Calculated properties

r2SCAN+rVV10 predicts that LiLaAgTe$_{4}$ (P4/nmm) has a density of 6.36 g/cm³, an energy above competing phases of 38 meV/atom, a cohesive energy of 3.67 eV/atom and a states at Fermi level of 0.24 per eV per atom.
r2SCAN+U predicts that AlVW$_{2}$O$_{8}$ (P2/c) has a mean electron mass of 5.00 m_e.
r2SCAN+rVV10 with HSE06 band edges gives the point defect V$_{\mathrm{Mg}}$ in MgCd$_{4}$Te$_{5}$ (R3m) (at the allowed chemical potentials that minimize its formation energy) a formation energy with Fermi level at valence band top (charge +2) of 1.67 eV, a formation energy with Fermi level at valence band top (charge +1) of 2.72 eV, a formation energy with Fermi level at valence band top (charge 0) of 2.21 eV, a formation energy with Fermi level at valence band top (charge -1) of 2.30 eV and a formation energy with Fermi level at valence band top (charge -2) of 3.10 eV.
PET-OMat-S (machine-learned potential) gives NaAlTe$_{2}$ (C2) a volume of 47.1 Å³/atom.
r²SCAN gives Ba$_{2}$PtGe$_{3}$ (Fmmm) an interband ε2 (0.5 eV) of 32, an interband ε2 (0.75 eV) of 26, an interband ε2 (1 eV) of 21, an interband ε2 (1.25 eV) of 19, an interband ε2 (1.5 eV) of 16 and an interband ε2 (2 eV) of 8.9.
r2SCAN + SOC gives SrSnS3 (Pnma) (remark: The undoped crystal's own electrons and holes change the coefficient by 10 μV/K or more up to 10¹⁸ per cm³ at 900 K, and the second set's often at heavier doping and lower temperature too. Those values hang on the gap, and on giving electrons and holes the same relaxation time. r2SCAN usually makes a gap too narrow. HSE06 gives these bands a gap of 1.61 eV) a undoped conductivity over relaxation time (a, 600 K) of 0.00020 ×10¹⁸ per Ω m s, a undoped conductivity over relaxation time (a, 900 K) of 0.012 ×10¹⁸ per Ω m s, a undoped conductivity over relaxation time (b, 600 K) of 0.00046 ×10¹⁸ per Ω m s, a undoped conductivity over relaxation time (b, 900 K) of 0.028 ×10¹⁸ per Ω m s, a undoped conductivity over relaxation time (c, 600 K) of 6.4e-05 ×10¹⁸ per Ω m s and a undoped conductivity over relaxation time (c, 900 K) of 0.0036 ×10¹⁸ per Ω m s.
PBEsol predicts that NbCo$_{2}$Zn (Fm$\bar{3}$m) (under biaxial strain of +2.4% in the (001) plane, other dimensions fixed) has a lowest optical phonon at the zone centre (negative if imaginary) of 182.5 cm⁻¹.
r²SCAN predicts that Y$_{2}$VO$_{5}$ (C2/c) has a largest spin moment on one atom of 0.754 μB.
r2SCAN + SOC gives p-type carriers in CsHS$_{2}$O$_{6}$F$_{2}$ (C2/c) (remark: The holes are so heavy that they may hop rather than move in bands, which the calculation assumes) a highest power factor over relaxation time (300 K) of 3.5 ×10¹⁰ W/(m K² s), a highest power factor over relaxation time (600 K) of 2.4 ×10¹⁰ W/(m K² s) and a highest power factor over relaxation time (900 K) of 1.8 ×10¹⁰ W/(m K² s).
r2SCAN+rVV10 predicts that La$_{6}$TeBr$_{8}$ (R$\bar{3}$) has a states at the Fermi level of 0.50 per eV per atom.
r²SCAN predicts that Li$_{2}$Ti$_{6}$O$_{13}$ (C2/m) (evaluated at temperature T = 300 K) has a lattice thermal conductivity (a) of 3.3 W/(m K), a lattice thermal conductivity (b) of 6.2 W/(m K) and a lattice thermal conductivity (c) of 5.2 W/(m K).
r²SCAN predicts that Mg$_{6}$Ga$_{5}$Sn (Immm) has a states at Fermi level with spin-orbit coupling of 0.31 per eV per atom.